Simulation summary

Na6Pt3H10 in No. 139 by r2SCAN => average volume per atom 14.2 Å³/atom
BaCoMnOS2 in No. 11, transition: Néel by r²SCAN fit to orders, Monte Carlo => Néel temperature from energy mapping 236 K
Ga3Pt in No. 223, lattice parameters set to Ti3Pt values by r2SCAN => D(E) averaged from about 0.2 eV below to about 0.2 eV above E_F 0.378 states/eV per atom
NaIn2 in No. 194 by PET-MAD-S 1.6 (machine-learned potential) => elastic modulus C44 15.21 GPa, Poisson's ratio (Voigt–Reuss–Hill average) 0.247, longitudinal sound speed in the polycrystalline material 3.306 km/s, transverse elastic wave velocity in the polycrystal 1.916 km/s, Debye temperature from elastic constants 213.3 K
Pt3Pb4Bi in P63/mmc by r2SCAN => shear modulus 20 GPa, Young's modulus (Y) 55 GPa
KLuCdTe3 in No. 63, point defect H(i) by the study of a defect (r²SCAN+rVV10, against HSE06's band edges) => ΔE_f of the defect at midgap under optimal growth conditions for its formation 1.79 eV, formation energy of H_i⁺ at the VBM 1.12 eV
NaOsO2Cl2 in No. 38 by r2SCAN => mass density 4.83 g/cm^3, ΔE vs. competing phases 41 meV per atom, E_coh 4.21 eV atom⁻¹, N(E_F) 0.23 per eV per atom
rubidium tetrachlorocuprate in No. 139 by r²SCAN+rVV10 (remark: the magnetic order is undecided) => largest atomic magnetic moment 0.58 Bohr magnetons, magnetic polarization J 0.00 T, magnitude of the spin polarization at the Fermi level 0.0 %, E(lowest non-FM order) − E(FM) 0.0 meV per magnetic atom
Li2HfI6 in No. 146 by r²SCAN+rVV10 => mass density 5.18 g/cm^3, E_coh 3.25 eV atom⁻¹
NaSi2BO6 in C2 by r2SCAN => E_form -2.79 eV atom⁻¹
Cs4Co3O8 in No. 81 by r²SCAN+U (remark: the magnetic order is undecided) => largest atomic magnetic moment 2.86 Bohr magnetons, magnetic polarization J 0.00 T
WSiC2 in P3m1 by PET-MAD-S 1.6 (machine-learned potential) => E_form 0.16 eV atom⁻¹